In3GaPAs3 [R3m, rhombohedral]
functional: PBEsol
elastic constant C44: 26.40 GPa
Poisson's ratio (Hill average): 0.289
Vickers hardness (empirical estimate): 4.445 GPa
longitudinal speed of sound in a polycrystal: 4.319 km/s
transverse speed of sound in a polycrystal: 2.354 km/s
elastic Debye temperature: 263.3 K

Ba3Zn2Ga4 [C2/m, monoclinic]
functional: r2SCAN
elastic constant (C44): 26.6 GPa
elastic constant (C55): 14.4 GPa
elastic constant (C66): 20.9 GPa
elastic constant (C15): -4.2 GPa
elastic constant (C25): -1.7 GPa
elastic constant (C35): 4.7 GPa

FeV(PO4)2(OH)2 [P-1]
functional: r2SCAN+U
electron mass (along a): 1.2 m_e
electron mass (at 23° from [011]): 16 m_e
electron mass (at 12° from [01−1]): 21 m_e

La2Cd4Zn2GaSn [C222, orthorhombic]
functional: HSE03
theoretical band gap: 0.00 eV

Hf4TiSe5Te5 [P3m1, trigonal], uniaxially strained by +1.5% along [1-100]
functional: r2SCAN-L
theoretical band gap: 0.00 eV

Ba2PtGa3 [Pmm2]
functional: r2SCAN
elastic constant (C44): 17.4 GPa
elastic constant (C55): 18.3 GPa
elastic constant (C66): 21.6 GPa

CsVHP3O10 [C2/c, monoclinic]
functional: r2SCAN+U
field gradient Vzz (Cs): 9.84 ×10²¹ V/m²
field gradient's asymmetry (Cs): 0.18
quadrupole coupling size (Cs): 0.816 MHz
highest NQR line (Cs): 0.174 MHz
field gradient Vzz (V): -8.60 ×10²¹ V/m²
field gradient's asymmetry (V): 0.05

Zr10CuSn7 [P-31m, trigonal]
functional: r2SCAN
interband ε2 (0.5 eV): 59
interband ε2 (0.75 eV): 32
interband ε2 (1 eV): 26
interband ε2 (1.25 eV): 22
interband ε2 (1.5 eV): 19
interband ε2 (2 eV): 18

TcSe3O4 [Pm]
functional: HSE06
theoretical least direct gap: 0.65 eV
theoretical band gap with spin-orbit coupling: 0.52 eV
theoretical least direct gap with spin-orbit coupling: 0.65 eV

BaPd2Sb2 [P21/m], 121Sb Mössbauer spectrum
functional: r2SCAN+rVV10
mean isomer shift against InSb: 0.17 mm/s

BaPt2P3 [P2_1/c, monoclinic]
functional: HSE06 with spin–orbit coupling
undoped conductivity over relaxation time (300 K): 0.00026 ×10¹⁸ per Ω m s
undoped conductivity over relaxation time (600 K): 0.065 ×10¹⁸ per Ω m s
undoped conductivity over relaxation time (900 K): 0.55 ×10¹⁸ per Ω m s

NaPdTeO6 [P-31c, trigonal]
functional: r2SCAN
plasma frequency: 0.84 eV
rms Fermi velocity: 0.84 ×10⁵ m/s
resistivity times mean free path: 62.0 ×10⁻¹⁶ Ω m²
lowest plasma frequency: 0.73 eV
highest plasma frequency: 0.89 eV
resistivity times mean free path along best axis: 58.1 ×10⁻¹⁶ Ω m²